Calculated properties

[r²SCAN] triclinic Ba₂B₁₀O₁₇ [P-1, No. 2], neutral point defect V_B, site 2i at 0.25 0.11 0.7, B-rich: unrelaxed formation energy = 11.22 eV, change of net moment = 1 μB
[r2SCAN + spin-orbit coupling] zeta-V₂O₅ (remark: The holes are so heavy that they may hop rather than move in bands, which the calculation assumes): undoped Seebeck coefficient (best conducting, 900 K) = -647 μV/K, undoped Seebeck coefficient (second, 900 K) = 130 μV/K, undoped Seebeck coefficient (third, 900 K) = 153 μV/K
[r²SCAN] CeRu2Ge2 [I4/mmm]: magnetisation = 0.12 T, spin polarisation at Fermi level = 32 %; vs observed: saturation moment per atom = 0.38 μB (ThCr2Si2 type, spontaneous moment, approximate)
[r²SCAN] hexagonal FePd₂ [P6₃/mmc, No. 194] (remark: the magnetic order is undecided): largest atomic moment = 3.29 μB, magnetisation = 1.04 T, size of the spin polarisation at Fermi level = 57 %, lead of parallel spins over the best other order = 1 meV per magnetic atom
[r²SCAN] monoclinic SrSnV₂O₈ [C2/c, No. 15]: elastic constant (C46) = 11.2 GPa
[r²SCAN] hexagonal MnAl₅ [P-62m, No. 189], +1% biaxial strain in the (0001) plane: volume = 14.3 Å³/atom
[r²SCAN] monoclinic Pd₂Pt₂In [C2/c, No. 15], (20-1) surface: work function = 5.07 eV
[r2SCAN with HSE06 band edges] monoclinic Bi₆HfO₈(PO₄)₂ [C2, No. 5], point defect Hfᵢ, in the growth that favours it most (remark: further charges may be stable): formation energy with Fermi level in mid gap = 3.17 eV
[r2SCAN with HSE06 band edges] beta-Sr₂SiO₄ [P2₁/c, No. 14], point defect C_O, site 4e at 0.35 0.23 0.82, in the growth that favours it most (remark: further charges may be stable): formation energy with Fermi level in mid gap = 3.50 eV
[r2SCAN+rVV10 with HSE06 band edges] monoclinic InGa₂As₃ [Cc, No. 9], point defect V_Ga, site 4a at 0.5 0.25 -0.0: zero phonon line (hole capture at charge 0) = 0.74 eV, relaxation energy (hole capture at charge 0) = 0.31 eV, mean phonon energy (hole capture at charge 0) = 14 meV, lower bound on the Huang Rhys factor (hole capture at charge 0) = 22.7, classical barrier to nonradiative capture (hole capture at charge 0) = 0.15 eV, emission peak if radiative (hole capture at charge 0) = 0.43 eV
[r²SCAN] orthorhombic ScFe₂Si₂ [Pbcm, No. 57]: bulk modulus = 147 GPa
[HSE] triclinic Y₆IrCl₁₀ [P-1, No. 2]: calculated band gap = 0.41 eV
[HSE] rhombohedral Ta₂WMo₂O₁₄ [R-3m, No. 166]: calculated least direct gap = 3.25 eV
[r2SCAN with HSE06 band edges] tetragonal CaB₂C₂ [I4/mcm, No. 140], vanadium-on-Ca substitution: transition level above valence band (+1/0) = 0.46 eV, transition level below conduction band (+1/0) = 0.54 eV
[r²SCAN] hexagonal YbCuBi [P6₃mc, No. 186]: mean Bader basin volume (Yb) = 17.4 Å³, mean Bader basin volume (Cu) = 18.2 Å³, mean Bader basin volume (Bi) = 33.8 Å³
[r2SCAN+rVV10] orthorhombic LaGaOS₂ [Pbcm, No. 57], (111) surface (remark: about 0.5 eV less on a face of like energy): surface semilocal electron affinity = 3.57 eV, surface semilocal ionisation energy = 5.87 eV
[r²SCAN] Li2BaMg2Si2 [R-3m]: states at the Fermi level = 0.058 per eV per atom
[r²SCAN] monoclinic Ba₃Ga₃N₅ [C2/c, No. 15]: mean Bader basin volume (Ba) = 25.2 Å³, mean Bader basin volume (Ga) = 10.5 Å³, mean Bader basin volume (N) = 16.9 Å³
[HSE] rhombohedral SrPbSe₂ [R-3m, No. 166]: density-of-states mass of the holes in HSE06 = 0.33 mₑ, density-of-states mass of the electrons in HSE06 = 0.27 mₑ, complexity factor of the holes in HSE06 = 0.9, hole mass in HSE06, in the lightest direction = 0.35 mₑ, hole mass in HSE06, in the heaviest direction = 0.40 mₑ, least vertical distance from the holes' band to the next, near its edge, in HSE06 = 0.73 eV
[r²SCAN] monoclinic K₃AmO₄ [P2/c, No. 13]: calculated band gap = 0.51 eV
[r²SCAN] monoclinic BaGe₂F₆ [C2/c, No. 15], (001) surface, F-terminated, with F and F beneath: calculated gap at face = 5.00 eV
[HLE16] Cd4ZnHgSe5Te [Cm], +3% uniaxial strain along [001]: calculated smallest direct gap = 1.046 eV
[r2SCAN with HSE06's shift] tantalum titanium oxide glass (Ti/(Ta+Ti) = 0.18) (remark: a learned potential made the glass): calculated Tauc gap = 4.409 eV, refractive index at 633 nm = 2.144
[r²SCAN] trigonal Zr₂TiCN₂ [P3m1, No. 156], point defect Hf_Zr (next to 3 C and 3 N), 1 in 8: lattice constant a = 3.202 Å, lattice constant c = 7.770 Å, mean distance from the doped site to its 6 nearest neighbours = 2.280 Å, change in volume per atom = -0.447 %
[GAM] tetragonal Mg₂SiTe₄ [I-42m, No. 121]: shear modulus (Hill average) = 10.96 GPa, Young's modulus (Hill average) = 28.28 GPa, elastic constant C11 = 34.10 GPa, elastic constant C12 = 13.05 GPa, elastic constant C13 = 19.22 GPa
[r2SCAN shifted to the HSE06 gap] triclinic CsInSn₂F₈ [P-1, No. 2]: refractive index at long wavelengths = 1.65, electronic permittivity = 2.73, refractive index at 589 nm = 1.69, birefringence at long wavelengths = 0.051, birefringence at 589 nm = 0.063, Abbe number = 26
[r²SCAN] rhombohedral FePt₂Al₄ [R-3m, No. 166]: nearest neighbours (Pt–Al) = 2.53 Å, nearest neighbours (Fe–Al) = 2.61 Å
[r²SCAN] ZrW2N4 [Pbcn], no spin: calculated least direct gap = 1.14 eV
[r²SCAN] monoclinic CsRbHfF₄Br₂ [Cm, No. 8], 1 + 1 superlattice: calculated band gap = 5.55 eV
[r2SCAN+rVV10] monoclinic KOsBr₆ [C2/c, No. 15]: volume = 31.0 Å³/atom
[r2SCAN+rVV10] tetragonal PbTe₂ [I4/mcm, No. 140]: density = 7.75 g/cm³, energy above competing phases = 50 meV/atom, cohesive energy = 2.98 eV/atom, states at Fermi level = 0.05 per eV per atom
[r2SCAN+U shifted to the HSE06 gap] monoclinic BaFe₂Nb₂(PO₄)₆ [P2₁/c, No. 14]: onset of direct absorption at 1 per μm = 4.09 eV, calculated onset above band gap = 0.06 eV, onset of direct absorption at 10 per μm = 4.56 eV, direct absorption at 589 nm = 0.00 per μm, efficiency of an ideal solar cell 0.5 μm thick by direct absorption = 0.0 %